DFT results

r²SCAN with HSE06 band edges run on KBePO4 (space group Pna2_1), O self-interstitial finished: (+/0) charge transition level above the VBM = 1.35 eV, (+/0) charge transition level below the CBM = 5.86 eV, (0/−) charge transition level above the VBM = 3.37 eV, (0/−) charge transition level below the CBM = 3.83 eV, (−/2−) charge transition level above the VBM = 4.42 eV, (−/2−) charge transition level below the CBM = 2.78 eV
PBE0 run on ferroelectric orthorhombic HfO2, La-for-Hf substitution neighboring an Y-for-Hf substitution finished: (0/2−) charge transition level above the VBM = 1.48 eV